DFT results

The (110) surface plane of Co4CuGaS8 (F-43m, No. 216) (terminated by 2 S over 2 Co, from the bulk band edges) was studied in r2SCAN, where its CBM depth below vacuum equals 5.23 eV.
A neutral Cu vacancy in Cd3CuInS5 (P1, No. 1) (μ_Cu at the Cu-rich limit) was studied in r2SCAN, where its E_form equals 0.96 eV.
Within r2SCAN, RbKNaP (P63mc) (remark: without LO-TO splitting) is found to have an ω_max(Γ) of 184 cm-1.
MoN4Ru2Ti (P3m1, No. 156) was studied in vdW-DF-cx (remark: doubtful: it includes the strain energy of another functional's geometry), where its formation energy equals -0.51 eV/atom.